{"formula": "Y2ZnSe4", "sg": "Fd-3m", "xc": "r2SCAN with spin–orbit coupling", "remark": "The undoped crystal's own electrons and holes change the coefficient by 10 μV/K or more up to 10¹⁸ per cm³ at 600 K and up to 10¹⁹ at 900 K, and the second set's often at heavier doping and lower temperature too. Those values, of which some even have their sign reversed, hang on the gap, and on giving electrons and holes the same relaxation time. r2SCAN usually makes a gap too narrow. HSE06 gives these bands a gap of 0.91 eV", "intrinsic conductivity per unit relaxation time (σ/τ) at T = 300 K [×10¹⁸ per Ω m s]": 7.4e-05, "intrinsic conductivity per unit relaxation time (σ/τ) at T = 600 K [×10¹⁸ per Ω m s]": 0.028, "intrinsic conductivity per unit relaxation time (σ/τ) at T = 900 K [×10¹⁸ per Ω m s]": 0.25}
{"formula": "AgLaSrTe2S", "sg": "Cmcm", "xc": "HSE06 with spin–orbit coupling", "intrinsic conductivity per unit relaxation time (σ/τ) at T = 900 K [×10¹⁸ per Ω m s]": 0.0010}
{"formula": "barium yttrium copper telluride BaYCuTe3", "sg": "Cmcm", "xc": "r2SCAN with spin–orbit coupling", "remark": "The undoped crystal's own electrons and holes change the coefficient by 10 μV/K or more up to 10¹⁸ per cm³ at 600 K and up to 10¹⁹ at 900 K, and the second set's often at heavier doping and lower temperature too. Those values hang on the gap, and on giving electrons and holes the same relaxation time. r2SCAN usually makes a gap too narrow. HSE06 gives these bands a gap of 0.90 eV", "intrinsic c-axis conductivity normalised by the relaxation time τ at 300 K [×10¹⁸ per Ω m s]": 1e-05, "intrinsic c-axis conductivity normalised by the relaxation time τ at 600 K [×10¹⁸ per Ω m s]": 0.0083, "intrinsic c-axis conductivity normalised by the relaxation time τ at 900 K [×10¹⁸ per Ω m s]": 0.10}
{"formula": "CdCu2GeSe2S2", "sg": "C2", "xc": "HSE06 with spin–orbit coupling", "intrinsic electrical conductivity in the most conductive direction divided by the relaxation time at 600 K [×10¹⁸ per Ω m s]": 4.5e-05, "intrinsic electrical conductivity in the most conductive direction divided by the relaxation time at 900 K [×10¹⁸ per Ω m s]": 0.0041, "intrinsic conductivity per relaxation time σ/τ at 600 K along the second most conductive axis [×10¹⁸ per Ω m s]": 3.8e-05, "intrinsic conductivity per relaxation time σ/τ at 900 K along the second most conductive axis [×10¹⁸ per Ω m s]": 0.0037, "undoped electrical conductivity normalised by relaxation time τ (third principal axis, 600 K) [×10¹⁸ per Ω m s]": 3.5e-05, "undoped electrical conductivity normalised by relaxation time τ (third principal axis, 900 K) [×10¹⁸ per Ω m s]": 0.0035}
{"formula": "beryllium phosphide BeP2", "sg": "C2/c", "xc": "HSE06 with spin–orbit coupling", "intrinsic electrical conductivity in the most conductive direction divided by the relaxation time at 900 K [×10¹⁸ per Ω m s]": 0.00097, "intrinsic conductivity per relaxation time σ/τ at 900 K along the second most conductive axis [×10¹⁸ per Ω m s]": 0.00096, "undoped electrical conductivity normalised by relaxation time τ (third principal axis, 900 K) [×10¹⁸ per Ω m s]": 0.00088}
{"formula": "Rb2Sn2O3", "sg": "R-3m", "xc": "HSE06 with spin–orbit coupling", "intrinsic σ/τ along the a axis at 900 K [×10¹⁸ per Ω m s]": 0.00011, "intrinsic c-axis conductivity normalised by the relaxation time τ at 900 K [×10¹⁸ per Ω m s]": 8.3e-05}
{"formula": "hexagonal Rb3Bi", "sg": "P63/mmc", "xc": "r2SCAN with spin–orbit coupling", "remark": "The undoped crystal's own electrons and holes change the coefficient by 10 μV/K or more up to 10²⁰ per cm³ at 300 K, up to 10²¹ at 600 K and up to 10²¹ at 900 K, and the second set's often at heavier doping and lower temperature too. Those values, of which some even have their sign reversed, hang on the overlap, and on giving electrons and holes the same relaxation time. r2SCAN can close a real gap. HSE06 gives these bands no gap", "intrinsic σ/τ along the a axis at 300 K [×10¹⁸ per Ω m s]": 1.4, "intrinsic σ/τ along the a axis at 600 K [×10¹⁸ per Ω m s]": 3.5, "intrinsic σ/τ along the a axis at 900 K [×10¹⁸ per Ω m s]": 6.1, "intrinsic c-axis conductivity normalised by the relaxation time τ at 600 K [×10¹⁸ per Ω m s]": 5.0, "intrinsic c-axis conductivity normalised by the relaxation time τ at 900 K [×10¹⁸ per Ω m s]": 8.0}
{"formula": "CaPbO3", "sg": "Pnma", "xc": "r2SCAN with spin–orbit coupling", "remark": "The undoped crystal's own electrons and holes change the coefficient by 10 μV/K or more up to 10¹⁸ per cm³ at 900 K, and the second set's often at heavier doping and lower temperature too. Those values hang on the gap, and on giving electrons and holes the same relaxation time. r2SCAN usually makes a gap too narrow. HSE06 gives these bands a gap of 1.70 eV", "intrinsic σ/τ along the a axis at 900 K [×10¹⁸ per Ω m s]": 0.0064, "σbb/τ at zero doping and T = 900 K [×10¹⁸ per Ω m s]": 0.0064, "intrinsic c-axis conductivity normalised by the relaxation time τ at 900 K [×10¹⁸ per Ω m s]": 0.0050}
{"formula": "gold fluoride AuF", "sg": "P21/m", "xc": "HSE06 with spin–orbit coupling", "intrinsic electrical conductivity in the most conductive direction divided by the relaxation time at 300 K [×10¹⁸ per Ω m s]": 0.084, "intrinsic electrical conductivity in the most conductive direction divided by the relaxation time at 600 K [×10¹⁸ per Ω m s]": 2.1, "intrinsic electrical conductivity in the most conductive direction divided by the relaxation time at 900 K [×10¹⁸ per Ω m s]": 7.9, "intrinsic conductivity per relaxation time σ/τ at 300 K along the second most conductive axis [×10¹⁸ per Ω m s]": 0.074, "intrinsic conductivity per relaxation time σ/τ at 600 K along the second most conductive axis [×10¹⁸ per Ω m s]": 1.7, "intrinsic conductivity per relaxation time σ/τ at 900 K along the second most conductive axis [×10¹⁸ per Ω m s]": 5.8}
{"formula": "Ag6Te2Se", "sg": "C2/m", "xc": "HSE06 with spin–orbit coupling", "undoped electrical conductivity normalised by relaxation time τ (third principal axis, 300 K) [×10¹⁸ per Ω m s]": 0.18, "undoped electrical conductivity normalised by relaxation time τ (third principal axis, 600 K) [×10¹⁸ per Ω m s]": 0.68, "undoped electrical conductivity normalised by relaxation time τ (third principal axis, 900 K) [×10¹⁸ per Ω m s]": 1.5}
{"formula": "Rb2PtTe2", "sg": "Immm", "xc": "r2SCAN with spin–orbit coupling", "remark": "The undoped crystal's own electrons and holes change the coefficient by 10 μV/K or more up to 10¹⁹ per cm³ at 900 K, and the second set's often at heavier doping and lower temperature too. Those values hang on the gap, and on giving electrons and holes the same relaxation time. r2SCAN usually makes a gap too narrow. HSE06 gives these bands a gap of 1.57 eV", "intrinsic σ/τ along the a axis at 600 K [×10¹⁸ per Ω m s]": 0.00099, "intrinsic σ/τ along the a axis at 900 K [×10¹⁸ per Ω m s]": 0.062, "σbb/τ at zero doping and T = 600 K [×10¹⁸ per Ω m s]": 0.00059, "σbb/τ at zero doping and T = 900 K [×10¹⁸ per Ω m s]": 0.036, "intrinsic c-axis conductivity normalised by the relaxation time τ at 600 K [×10¹⁸ per Ω m s]": 1.9e-05, "intrinsic c-axis conductivity normalised by the relaxation time τ at 900 K [×10¹⁸ per Ω m s]": 0.00092}
{"formula": "Ir5Sc2SiB2", "sg": "P4/mbm", "xc": "HSE06 with spin–orbit coupling", "intrinsic conductivity per unit relaxation time (σ/τ) at T = 300 K [×10¹⁸ per Ω m s]": 220, "intrinsic conductivity per unit relaxation time (σ/τ) at T = 600 K [×10¹⁸ per Ω m s]": 220, "intrinsic conductivity per unit relaxation time (σ/τ) at T = 900 K [×10¹⁸ per Ω m s]": 210}